At the r2SCAN level, tetragonal SrCaHf2O6 (P4/mmm, tetragonal) shows a cell volume per atom of 13.7 Å3/atom.
At the r2SCAN level, ZrMo5 (C2/m) shows a real part ε1 of the complex permittivity for 633 nm light of -1.9 and a dielectric loss factor ε″ at 633 nm wavelength of 31.
According to r²SCAN+rVV10 shifted to the HSE06 gap, tetragonal Tl2HgSnSe4 (I-42m, tetragonal) has a calculated absorption onset energy minus bandgap of 0.61 eV, a threshold energy for direct absorption of 10 per micrometer of 2.21 eV, a direct absorption coefficient at 589 nm of 7.2 per μm and a maximum theoretical PV efficiency for a 0.5-micrometer-thick absorber (direct absorption only) of 16.4 %.
At the HSE06 level, rhombohedral YTlSe2 (R-3m, rhombohedral) shows a calculated VBM–CBM gap of 1.80 eV.